Simulation summary

crystal & space group & system & theory & result \\
\hline
Sc4CoRh3 & P4/mmm & - & r²SCAN & single-crystal elastic constant C11 236 GPa; single-crystal elastic constant C12 84.0 GPa; single-crystal elastic constant C13 92.5 GPa; single-crystal elastic constant C33 207 GPa; single-crystal elastic constant C44 59.7 GPa; single-crystal elastic constant C66 59.8 GPa \\
2H-molybdenum disulfide & P6$_{3}$/mmc, No. 194 & nearest-neighbor V$_{\mathrm{S}}$–W$_{\mathrm{Mo}}$ pair & HSE06 & binding energy (> 0 is attractive) for W$_{\mathrm{Mo}}^{0}$ + V$_{\mathrm{S}}^{0}$ → (W$_{\mathrm{Mo}}$–V$_{\mathrm{S}}$)$^{0}$ -0.03 eV; binding energy (> 0 is attractive) for W$_{\mathrm{Mo}}^{0}$ + V$_{\mathrm{S}}^{-}$ → (W$_{\mathrm{Mo}}$–V$_{\mathrm{S}}$)$^{-}$ -0.07 eV \\
V4MnGa & P4/mmm & - & r²SCAN & maximum ρλ over the transport axes 39.2 ×10⁻¹⁶ Ω m² \\
D03 GaFe$_{3}$ & - & (211) surface & r²SCAN & WF 4.25 eV \\
InBa$_{5}$ & P4/mmm, No. 123 & - & PET-OMat-S (machine-learned potential) & volume 56.1 Å3/atom \\
NaGaS2 & I-42d & - & HSE06 & computed E$_{g}$ 3.80 eV \\
TiZr$_{2}$S$_{3}$Cl$_{3}$ & P2$_{1}$/m, No. 11 & - & r2SCAN+rVV10 & volume 22.5 Å3/atom \\
Bi$_{8}$AuPd$_{3}$ & R$\bar{3}$, No. 148 & - & r2SCAN+rVV10 & electric field gradient (EFG) V$_{zz}$ at palladium nuclei -0.76 ×10²¹ V/m²; Pd quadrupolar asymmetry parameter η$_{Q}$ 0.30; magnitude of the Pd quadrupole coupling constant 12.1 MHz; highest NQR transition frequency for Pd 3.58 MHz \\